First-principles data

Nb2FePdSn2 (I-42d, #122), p-type conduction; r2SCAN + spin-orbit coupling (remark: The undoped crystal's own electrons and holes change the coefficient by 10 μV/K or more up to 10¹⁹ per cm³ at 600 K and up to 10²⁰ at 900 K, and the second set's often at heavier doping and lower temperature too. Those values, of which some even have their sign reversed, hang on the gap, and on giving electrons and holes the same relaxation time. HSE06 gives these bands a gap of 0.81 eV); thermoelectric power (TEP) at 900 K with doping of 1e+18 per cubic centimetre -66 μV K⁻¹; thermoelectric power (TEP) at 900 K with doping of 1e+19 per cubic centimetre 131 μV K⁻¹; thermoelectric power (TEP) at 900 K with doping of 1e+20 per cubic centimetre 388 μV K⁻¹; thermoelectric power (TEP) at 900 K with doping of 1e+21 per cubic centimetre 214 μV K⁻¹
FrGaH4 (P42/nmc, #137); r²SCAN; NN Ga–H separation 1.59 Å; NN Fr–H separation 3.33 Å
stannite Ag2CdSnS4, Cd-on-Sn antisite defect, under the most favorable growth conditions for the defect; r2SCAN+rVV10 with HSE06 band edges; formation energy in the +2 charge state with the Fermi level at the valence band maximum 2.76 eV; formation energy in the 0 charge state with the Fermi level at the valence band maximum 1.99 eV; formation energy in the -1 charge state with the Fermi level at the valence band maximum 2.52 eV; formation energy in the -2 charge state with the Fermi level at the valence band maximum 3.09 eV
tantalum dioxide (TaO2) (Pbca, #61), (302) facet, terminated by Ta0.25O0.5 (out of TaO2) over Ta0.75O1.5 (out of TaO2) and TaO2; r²SCAN; surface energy 1.80 J m⁻²